V2CuCS2 (No. 156)
functional: PET-OMAD-S (machine-learned potential)
volume: 12 Å³/atom

beta-Ga2O3 (C2/m), Zn on Ga's site, site 4i at 0.09 0 0.29, in the growth that favours it most
functional: r²SCAN with HSE06 band edges
remark: further charges may be stable
formation energy with Fermi level at valence band top (charge +1): 2.62 eV
formation energy with Fermi level at valence band top (charge 0): 2.07 eV
formation energy with Fermi level at valence band top (charge -1): 3.54 eV

SrFe2(SeO3)4 (P2/m), (11-2) surface
functional: r²SCAN+U
surface energy: 0.5 J/m2

HfTi2As (Cmcm)
functional: r2SCAN
electrons per atom (filled shells, Hf 5d): 3.2
band centre from the Fermi level (filled shells, Hf 5d): -1.74 eV
electrons per atom (filled shells, Ti 3d): 2.9
band centre from the Fermi level (filled shells, Ti 3d): -1.38 eV
electrons per atom (filled shells, As 4s): 1.5
band centre from the Fermi level (filled shells, As 4s): -12.13 eV

CaS2C2O6F6 (No. 148), (0001) biaxial strain, ε = +2.4%
functional: G0W0+BSE
binding energy of the lowest direct exciton: 2.903 eV
energy of the lowest bright exciton: 8.142 eV
refractive index at 589 nm with excitons: 1.453

MnPuCl6 (No. 12)
functional: r²SCAN+U+rVV10
energy above hull: 35 meV/atom
density: 4.03 g/cm³
formation energy with spin-orbit coupling: -1.880 eV/atom

orthorhombic perovskite BaTiO3 (010) covered by NaCl (100), fit 2
functional: r²SCAN+rVV10
work of separation: 0.526 J/m²
shortest distance across: 2.27 Å
interface dipole: -0.0172 eV

TbIrGe2 (No. 71), (100) surface, TbIrGe2 termination above TbIrGe2
functional: r2SCAN
work function: 4.3 eV

Ba2CaSi6 (No. 148)
functional: LAK
remark: doubtful: it includes the strain energy of another functional's geometry
energy of mixing from BaSi2 and CaSi2 in the P-3m1 structure: 17.23 meV/atom

ZrRhSb (No. 216)
functional: HSE06
computed least direct gap: 2.49 eV
computed band gap with spin-orbit coupling: 1.49 eV
computed least direct gap with spin-orbit coupling: 2.44 eV

Bi12SiO20 (I23), N on O's site, site 8c at 0.2 0.2 0.2
functional: HSE06
remark: further charges may be stable
transition level above valence band (+3/-1): 1.27 eV
transition level below conduction band (+3/-1): 2.34 eV

Fe3Ni8 (No. 12)
functional: Meep, on r²SCAN
wire-grid extinction ratio at 365 nm: 27.9 dB
wire-grid transmittance at 365 nm: 71 %